formula & symmetry & system & method & result \\
\hline
HfNi$_{4}$Ga$_{3}$ & P4/mmm & - & r²SCAN & EFG tensor eigenvalue V$_{zz}$ for Hf -5.34 ×10²¹ V/m²; η of the EFG at Hf 0.00; size of the Hf NMR quadrupolar coupling C$_{Q}$ 435 MHz; Hf NQR frequency ν$_{NQR}$ (highest line) 93.2 MHz; EFG tensor eigenvalue V$_{zz}$ for Ni 0.87 ×10²¹ V/m²; η of the EFG at Ni 0.62 \\
ZnSn$_{2}$O$_{2}$(PO$_{4}$)$_{2}$ & Fdd2 & - & r²SCAN & c-axis hole effective mass 8.0 m_0; hole effective mass along the a axis 13 m_0; hole mass along the b-axis 39 m_0 \\
GdB$_{6}$/4H-SiC (000$\bar{1}$) Schottky contact & - & - & r²SCAN & energy per unit interface area 2.18 J m⁻² \\
LaMgGa6 & Pmm2 & - & r²SCAN & mean La Bader volume 23.1 Å³; mean Mg Bader volume 6.8 Å³; mean Ga Bader volume 21.7 Å³ \\
Rb$_{5}$AsS$_{4}$Cl$_{2}$ & Amm2 & - & r2SCAN+rVV10 & energy above the hull (EAH) 67 meV/atom; cohesion energy 3.25 eV per atom; mass density 2.86 g/cm3 \\
MgGa$_{2}$SiAs$_{4}$ & I$\bar{4}$2m & - & r²SCAN & size of the As NMR quadrupolar coupling C$_{Q}$ 120 MHz; As NQR frequency ν$_{NQR}$ (highest line) 61.8 MHz \\
KLi$_{2}$PSe$_{4}$ & I$\bar{4}$2m & - & r2SCAN+rVV10 & ab-plane hole mass 1.7 m_0; c-axis hole effective mass 1.4 m_0 \\
K$_{3}$F$_{2}$Br & Immm & uniaxial strain ∥ [100]: +1.5% & r2SCAN+rVV10 & computed min. direct gap 5.292 eV \\
Cu$_{2}$Zn$_{3}$S$_{4}$ & Cm & - & r2SCAN+rVV10 & enthalpy of formation -0.7 eV per atom \\
junction between GaAs$_{0.9375}$P$_{0.0625}$ and In$_{0.4375}$Al$_{0.25}$Ga$_{0.3125}$P, (001) orientation, at the in-plane lattice constant of GaAs & - & - & HSE06+SOC & valence band offset of GaAs$_{0.9375}$P$_{0.0625}$ with respect to In$_{0.4375}$Al$_{0.25}$Ga$_{0.3125}$P 0.586 eV; computed band gap of GaAs$_{0.9375}$P$_{0.0625}$ 1.354 eV; computed band gap of In$_{0.4375}$Al$_{0.25}$Ga$_{0.3125}$P 2.169 eV \\
MgMnAu$_{6}$ & C2/m & - & r²SCAN & size of the spin moment per manganese atom with spin-orbit interaction included 4.33 μB \\
Cu2ZnSiSeS3 & P1 & temperature: 300 & r2SCAN+rVV10 & c-axis κ$_{lat}$ at 300 K from first-principles Boltzmann transport (r²SCAN) 6.18 W/m-K \\